| crystal | symmetry | method | elastic stiffness c44 [GPa] | direction-averaged Drude plasma frequency [eV] | orientationally averaged ρλ figure of merit [10⁻¹⁶ Ω m²] | νH |
|---|---|---|---|---|---|---|
| B2 CuPd | Pm3̄m | DFT (PBEsol) | 107.0 | 5.977 | 8.498 | 0.369 |